Calculated properties

LDA run on YNi4Cu (space group F-43m) (remark: without LO-TO splitting) finished: highest optical phonon frequency at Γ = 372 cm^-1